Computed values

With GGA-PBE, we obtain for ordered Cs$_{0.5}$K$_{0.5}$F [P4/mmm, No. 123] a conventional cell volume (4 atoms) of 99.57 Å³ and a volume per atom of 24.89 Å³.
Calculations on beta-cristobalite SiO2 [I-42d] with non-SCC DFTB (tight binding) yield a conventional cell volume of 168.9 Å³ and a number of formula units Z of 4.
With GGA-PBEsol, we obtain for S$_{5}$TeZn$_{6}$ [C2, No. 5] a cell volume V (24 atoms) of 491.9 Å³.
Calculations on Ba$_{2}$BiO$_{6}$Ta [P4/mmm, No. 123] with GGA-PBEsol yield a cell volume V (10 atoms) of 157.5 Å³.
Calculations on chalcopyrite CuInS2 [I-42d] with r²SCAN yield a volume of the unit cell of 339.4 Å³, a number of formula units Z of 4 and a volume per atom of 21.21 Å³.
Calculations on Hf$_{3}$S$_{6}$Se$_{4}$Ta$_{2}$ [Cm, No. 8] with r2SCAN+D3(BJ) yield a unit-cell volume of 664.5 Å³, a number of formula units Z of 2 and a volume per atom of 22.15 Å³.
Calculations on Y2GaSi2 [P4/mbm] with optPBE-vdW yield a cell volume (10 atoms) of 210.2 Å³.
With MACE-MPA-0 (machine-learned potential), we obtain for Al$_{3}$NiPt [P3m1, No. 156] a conventional cell volume of 75.55 Å³, a number of atoms in the cell of 5 and a volume per atom of 15.11 Å³.
With GGA-PBEsol, we obtain for Cs2RbK2LiBi2 [R3m] a volume of the unit cell (hexagonal axes) of 1006 Å³, a number of formula units Z of 3 and a volume per atom of 41.90 Å³.
With r2SCAN+rVV10, we obtain for Br$_{6}$Cs$_{2}$ErGa [P2$_{1}$/c, No. 14] a unit-cell volume of 735.4 Å³ and a number of atoms in the cell of 20.
Calculations on AsAu$_{3}$Se$_{4}$ [P-43m, No. 215] with SevenNet-0 (machine-learned potential) yield a cell volume of 214.5 Å³ and a number of formula units Z of 1.
With LDA, we obtain for rock-salt stannous sulfide [Fm-3m, No. 225] a volume of the unit cell of 184.5 Å³ and a number of formula units Z of 4.